## PbCdOCl2 [P2_1/c, monoclinic]
r²SCAN results
absolute value of the nuclear quadrupole coupling constant of oxygen: 0.620 MHz
highest O NQR frequency: 0.176 MHz

## Y3IrIn3Si2 [P-62m, hexagonal], 193Ir Mössbauer spectrum
r²SCAN results
Ir isomer shift δ (vs. Ir metal): 0.04 mm/s

## inverse spinel copper(II) gallate [Imma, orthorhombic], at 300 K
r²SCAN results
lattice contribution to the thermal conductivity parallel to a: 26 W/(m K)
lattice thermal conductivity along the b axis: 26 W/(m K)
c-axis lattice thermal conductivity: 17 W/(m K)

## CsIrTe2 [R-3m, rhombohedral]
PBEsol results
elastic stiffness constant C13: 28.88 GPa
elastic stiffness constant C33: 57.19 GPa
elastic stiffness constant C44: 25.28 GPa
VRH Poisson's ratio: 0.266
longitudinal wave speed cL in a polycrystal: 3.276 km/s
polycrystalline transverse sound velocity: 1.851 km/s

## triclinic rubidium niobate, holes
HSE06 + SOC results
Seebeck coefficient at 900 K and a carrier concentration of 1e+18 cm⁻³: 774 uV/K
Seebeck coefficient at 900 K and a carrier concentration of 1e+19 cm⁻³: 575 uV/K
Seebeck coefficient at 900 K and a carrier concentration of 1e+20 cm⁻³: 377 uV/K
Seebeck coefficient at 900 K and a carrier concentration of 1e+21 cm⁻³: 181 uV/K

## Ca2PdSi2 [P4/mbm, tetragonal]
r²SCAN results
CIELAB lightness: 76
color coordinate a*: 4
b*: -7
CIELAB chroma C*: 8

## La3Ir2Ga4 [C2/m, monoclinic]
r²SCAN results
elastic modulus c46: -0.6 GPa

## Al4GeS7 [Pmn2_1, orthorhombic], n-type conduction
r2SCAN + SOC results
peak thermoelectric power factor per relaxation time at 300 K: 9.8 ×10¹⁰ W/(m K² s)
peak thermoelectric power factor per relaxation time at 600 K: 17 ×10¹⁰ W/(m K² s)
peak thermoelectric power factor per relaxation time at 900 K: 19 ×10¹⁰ W/(m K² s)

## antiperovskite Sc3PbB, n-type conduction
HSE06 + SOC results
peak thermoelectric power factor per relaxation time at 300 K: 2.4 ×10¹⁰ W/(m K² s)
peak thermoelectric power factor per relaxation time at 600 K: 6.9 ×10¹⁰ W/(m K² s)
peak thermoelectric power factor per relaxation time at 900 K: 7.8 ×10¹⁰ W/(m K² s)

## NaLi3Sr2Se4 [Cm, monoclinic]
HSE06+BSE results
binding energy E_bind of the lowest momentum-direct exciton: 0.560 eV
BSE refractive index at 589 nm: 2.397

## ScInSe2 [R-3m, rhombohedral], temperature: 600, bands: hse06, carriers: electrons, doping: 19
AMSET without the carriers' screening of phonons (r2SCAN's bands fitted to HSE06's, with spin-orbit coupling) results
n-type carrier mobility at 600 K computed with AMSET: 9 cm2/V·s
μe (AMSET, 600 K, second-best axis): 9 cm2/V·s
relative contribution of polar optical phonons to electron scattering in the pure crystal at 600 K: 96 %
polar optical phonon scattering rate of electrons in the pure crystal at 600 K: 253.4 per ps
μe (n = 10¹⁹ cm⁻³, 600 K, AMSET): 9 cm2/V·s
electrical conductivity at an electron concentration of 10¹⁹ cm⁻³ and 600 K (AMSET): 15 S/cm

## Ag2NiBr6 [P2_1/c, monoclinic]
r2SCAN+U+rVV10 results
unscreened plasma frequency: 1.11 eV
r.m.s. Fermi speed: 1.88 ×10⁵ m/s
bulk resistivity × electron mean free path: 81.8 ×10⁻¹⁶ Ω m²
lowest plasma frequency ωp: 0.55 eV
ωp,max: 1.50 eV
resistivity–mean free path product along the best axis: 48.5 ×10⁻¹⁶ Ω m²

## cubic GeTe(110) with a tetragonal Ba3SiO5(112) overlayer
r2SCAN+rVV10 results
ideal work of separation: 0.38 J m-2
shortest distance across the interface: 3.09 Å
dipole potential step across the interface: -1.67 eV

## GdEr4Al15 [R-3m, rhombohedral]
r²SCAN results
G: 65.1 GPa
E: 154 GPa
Poisson's ratio ν: 0.19
ρ: 5.42 g/cc
K: 81.2 GPa
Ranganathan–Ostoja-Starzewski anisotropy index: 0.14

## Rh5ZnB2 [Immm, orthorhombic]
r²SCAN results
V/N: 12.1 A^3/atom

## PbSi7C8 [P-4m2, tetragonal]
optB88-vdW results
remark: doubtful: it includes the strain energy of another functional's geometry
formation energy: 0.01 eV/atom

## Ba2BiAlO6 [R-3m]
r²SCAN results
ρ: 7.07 g/cc
atomization energy per atom: 5.12 eV/atom

## rhombohedral Bi2Te3 [R-3m], -1.5% uniaxial strain along [11-20]
SevenNet-l3i5+D3(BJ) (machine-learned potential) results
lowest q = 0 optical phonon frequency ν_opt (minus sign if imaginary): 38.09 cm-1

## Zr3InC2 [P6_3/mmc, hexagonal]
r²SCAN results
formation energy: -0.92 eV/atom

## AlTa7N8 [Fm-3m]
r²SCAN results
imaginary part of the interband dielectric function at 3 eV: 5.6
imaginary part of the interband dielectric function at 5 eV: 3.8

## La3AuGeSe7 [P6_3, hexagonal], at 600 K
r2SCAN+rVV10 results
lattice contribution to the thermal conductivity parallel to a: 0.73 W/(m K)
lattice thermal conductivity along the b axis: 0.73 W/(m K)
c-axis lattice thermal conductivity: 1.0 W/(m K)

## LaY5In6 [Immm, orthorhombic]
r²SCAN results
PDOS(EF) of lanthanum 5d orbitals per eV per atom of La: 0.72
PDOS(EF) of lanthanum 4f orbitals per eV per atom of La: 0.10
PDOS(EF) of yttrium 4d orbitals per eV per atom of Y: 0.59
PDOS(EF) of indium 5s orbitals per eV per atom of In: 0.051
PDOS(EF) of indium 5p orbitals per eV per atom of In: 0.20

## Ca4Ti2Ta3N9 [P-3m1, trigonal]
r²SCAN results
G: 159 GPa
E: 383 GPa

## Sr4CoTiO8 [Cmmm, orthorhombic]
r2SCAN+U shifted to the HSE06 gap results
calculated blueshift of the absorption onset from the bandgap: 0.14 eV
photon energy at which the direct absorption coefficient reaches 10 μm⁻¹: 2.95 eV
direct-transition absorption coefficient α(589 nm): 0.00 per μm
ideal solar conversion efficiency of a 0.5 micron thick PV cell without phonon-assisted absorption: 6.6 %